{"compound": "NNbO2Pb", "space_group": "P4/mmm", "method": "rSCAN", "cell volume (5 atoms) [Å³]": 66.73}
{"compound": "B2BaS4", "space_group": "I422", "method": "r2SCAN+rVV10", "unit cell volume (14 atoms) [Å³]": 296.2}
{"compound": "BeGeP4SnZn", "space_group": "Ama2", "method": "r2SCAN", "unit-cell volume (Z = 4) [Å³]": 638.6, "volume per atom [Å³]": 19.96}
{"compound": "SrZrPt2Bi2 intermetallic", "space_group": "R3m", "method": "PET-MAD-S 1.6 (machine-learned potential)", "cell volume V (hexagonal axes) [Å³]": 470.2, "number of atoms in the cell": 18}
{"compound": "Ag2Ba2CS", "space_group": "P-6m2", "method": "PET-OMAD-S (machine-learned potential)", "cell volume V [Å³]": 138.3, "number of formula units Z": 1}
{"compound": "wulfenite (PbMoO4)", "space_group": "I41/a", "method": "HSE06", "unit cell volume (24 atoms) [Å³]": 363.4}
{"compound": "ZrMoCN", "space_group": "P31m", "method": "PET-OMAD-S (machine-learned potential)", "unit cell volume [Å³]": 142.3, "number of formula units Z": 3, "volume per atom [Å³]": 11.85}
{"compound": "LaYNi2 intermetallic", "space_group": "Pmc2_1", "method": "r2SCAN", "cell volume (8 atoms) [Å³]": 169.8}